First-principles data

r²SCAN+rVV10 gives delta-caesium lead iodide an electric field gradient V_zz at Cs of 2.71 ×10²¹ V/m², an EFG asymmetry (Cs) of 0.99, a magnitude of the Cs quadrupole coupling constant of 0.225 MHz, a max. NQR freq. (Cs) of 0.043 MHz, an electric field gradient V_zz at Pb of -8.97 ×10²¹ V/m² and an EFG asymmetry (Pb) of 0.53.
DFT-r2SCAN gives CuAl2CrTi2S8 in #8 (temp. 300 K) a lattice thermal conductivity of 8.1 W/(m K), a lattice thermal conductivity κ_l in the absence of isotopic disorder of 8.2 W/(m K), a phonon thermal conductivity for a grain size of 100 nm of 3.6 W/(m K), a lattice thermal diffusivity of 4.0 mm²/s, a constant-volume volumetric heat capacity ρc_v of 2.02 MJ/(m³ K) and a heat-capacity-weighted anharmonic phonon linewidth as a percentage of frequency of 1.2.